Within DFT (r2SCAN), Mg$_{3}$ZnS$_{4}$ (P$\bar{4}$3m) is found to have a strongest Raman line of 110 cm-1, a strongest Raman line percent of area of 56, a strongest Raman line efficiency of 19 ×10⁻⁹ per cm per sr, a total Raman efficiency of 34 ×10⁻⁹ per cm per sr and a mean electronic permittivity of 4.13.
LuWO$_{4}$ (P2/c) was studied in r²SCAN+U, where its mean linear thermal expansion at 300 K equals 7.0 ppm/K, its mean linear thermal expansion from 300 to 1000 K equals 8.1 ppm/K, its fully quasi harmonic thermal expansion at 300 K equals 7.3 ppm/K, its mean Gruneisen parameter at 300 K equals 1.32, its thermal pressure at 300 K equals 3.5 MPa/K and its zero point swelling equals 0.60 % of volume.
Within r²SCAN with HSE06 band edges, a Ta dopant on a Sr site (TaSr) in cubic STO (Δμ at the growth limit of lowest defect ΔH$_{f}$) (remark: further charges may be stable; The perfect crystal gains by a distortion that a defect or a carrier set off in another calculation, so it is probably unstable at 0 K, and these numbers are for the undistorted form) is found to have a formation energy with Fermi level at valence band top (charge +2) of -4.20 eV.
The (11$\bar{2}$1) face of Cd$_{5}$TeSe$_{4}$ (P3m1) was studied in r²SCAN+rVV10, where its surface energy equals 0.45 J/m2.
The (100) surface of Pd4Au5 (I4/mmm) (8.5 Å film) was studied in hybrid DFT (HSE06), where its density of states within about 0.2 eV of the Fermi level equals 0.390 states/eV per atom.
Within DFT (r2SCAN), SnNbF$_{6}$ (C2/m) is found to have an electron mass (at 22° from the normal to the ab plane) of 5.4 m_e, an electron mass (along b) of 6.1 m_e and an electron mass (along [10−1]) of 11 m_e.
Within DFT (r2SCAN), Pd$_{12}$CuGa$_{3}$ (P4/mmm) is found to have an interband ε2 (0.5 eV) of 133, an interband ε2 (0.75 eV) of 86, an interband ε2 (1 eV) of 44, an interband ε2 (1.25 eV) of 29, an interband ε2 (1.5 eV) of 23 and an interband ε2 (2 eV) of 21.
Hf2Si (I4/mcm) (+2% uniaxial strain along [110], other dimensions held) was studied in PET-MAD-S 1.6 (machine-learned potential) (remark: without LO-TO splitting), where its highest zone-center phonon frequency equals 318 cm-1.
Within DFT (r2SCAN), tin thiohypodiphosphate (Sn$_{2}$P$_{2}$S$_{6}$) (Pc) is found to have a static dielectric constant of 23.8. As measured, it has a static permittivity of 300 (ferroelectric, single crystal, along x-axis, 298 K, eps11, at 1 kHz, brown crystal).
ScZrP$_{2}$ (P4/mmm) was studied in MS-B86bl (remark: doubtful: it includes the strain energy of another functional's geometry), where its energy relative to the R-3m order equals 0.200 meV/atom.
A random solid solution of Sr$_{2}$V$_{0.75}$Ti$_{0.25}$O$_{4}$ (I4/mmm) was studied in r²SCAN+U, where its formation energy equals -3.10 eV/atom.
Within MACE-MPA-0 (machine-learned potential), MoCo$_{2}$ (Cmcm) (at 10 GPa) is found to have a lowest optical phonon at the zone centre (negative if imaginary) of 104.9 cm⁻¹.
Al$_{2}$In$_{3}$Ga$_{3}$N$_{8}$ (P3m1) was studied in DFT (PBEsol), where its lowest optical phonon at the zone centre (negative if imaginary) equals 46.07 cm⁻¹, its mean lattice thermal conductivity at 300 K equals 52.37 W/(m K), its lattice thermal conductivity across the c axis at 300 K equals 67.92 W/(m K), its lattice thermal conductivity along the c axis at 300 K equals 21.27 W/(m K) and its mean lattice thermal conductivity at 300 K with a single isotope of each element equals 54.84 W/(m K).
La$_{2}$Ag$_{2}$GeSi (P3m1) was studied in DFT (r2SCAN), where its mean Bader basin volume (La) equals 22.8 Å³, its mean Bader basin volume (Ag) equals 23.0 Å³, its mean Bader basin volume (Ge) equals 26.1 Å³ and its mean Bader basin volume (Si) equals 25.7 Å³.
Within hybrid DFT (HSE06), AgBi6O4(PO4)4 (P-1) is found to have a computed band gap of 1.83 eV.
Within DFT (r2SCAN), Er2Ni12As7 (P-6) is found to have a formation energy of -0.56 eV/atom.
Within DFT (r2SCAN), Y$_{2}$ThSi$_{4}$ (Immm) is found to have an absorption of a small sphere in water (400 to 700 nm) of 16 μm²/μm³ and an absorption of a small sphere in water (700 to 1350 nm) of 4.6 μm²/μm³.
Within DFT (r2SCAN), the (310) face of zinc orthostannate (Zn$_{2}$SnO$_{4}$) (Cmmm) (outermost layer a half-occupied layer of O, subsurface Zn, a half-occupied layer of O and Sn, from the bulk band edges) is found to have a surface electron affinity of 6.51 eV. In the lab, Zn2SnO4 (Fd-3m) shows a surface electron affinity of 4.33 eV.
Within DFT (r2SCAN), the (001) surface of TaNb4C4 (I4/m) (ending in TaNb4C4 over TaNb4C4) is found to have a work function of 3.73 eV.
RuSi(110) (P2$_{1}$3) covered by Ru$_{2}$Si(001) (Pnma) was studied in r²SCAN+rVV10 with HSE06 band edges (remark: this method failed a lab check: a barrier's change between two metals on one substrate), where its electron barrier equals 0.41 eV and its hole barrier equals 0.28 eV.
Within r²SCAN+rVV10, Ca$_{2}$MgSb$_{2}$ (Cmc2$_{1}$) is found to have a shear modulus of 23.1 GPa, a Young's modulus of 57.1 GPa, a Poisson ratio of 0.23, a density of 3.90 g/cm³, a hydrostatic bulk modulus of 30.8 GPa and a universal anisotropy index of 1.7.
SiN$_{2}$ (Pa$\bar{3}$) was studied in DFT-LDA (remark: without LO-TO splitting), where its highest zone-center phonon frequency equals 1045 cm-1.
CaYAuSe3 (Cmcm) was studied in r²SCAN shifted to the HSE06 gap, where its computed onset above band gap equals 0.18 eV, its onset of direct absorption at 10 per μm equals 3.02 eV, its direct absorption at 589 nm equals 1.1 per μm and its efficiency of an ideal solar cell 0.5 μm thick by direct absorption equals 20.5 %.
CaZnVF$_{6}$ (P$\bar{3}$1c) was studied in r²SCAN+U, where its bulk over shear modulus equals 2.75, its longitudinal sound speed equals 5.68 km/s, its transverse sound speed equals 2.81 km/s, its mean sound speed equals 3.15 km/s, its Debye temperature equals 397 K and its minimum lattice thermal conductivity equals 1.1 W/(m K).